Simulation summary

compound  symmetry  method  remark  result
cesium lead cobalt bromide (Cs<sub>2</sub>PbCoBr<sub>6</sub>)  C2/m, No. 12  r²SCAN+U+rVV10  -  formation energy relative to the convex hull 40 meV atom⁻¹; ρ 4.79 g/cc; formation energy with SOC -1.318 eV per atom
bismuth indium tantalum oxide (BiInTa<sub>2</sub>O<sub>8</sub>)  P-1, No. 2  r2SCAN  -  formation energy relative to the convex hull 29 meV atom⁻¹; cohesion energy 6.11 eV per atom; ρ 8.83 g/cc; formation energy with SOC -2.453 eV per atom
CoFePaO6  P42nm  r²SCAN+U  -  formation energy relative to the convex hull 171 meV atom⁻¹; ρ 7.09 g/cc; formation energy with SOC -2.195 eV per atom
pyrochlore Tb<sub>2</sub>Sn<sub>2</sub>O<sub>7</sub>  -  r2SCAN  4f levels left out  formation energy relative to the convex hull 0.0 meV atom⁻¹; ρ 7.84 g/cc; formation energy with SOC -2.852 eV per atom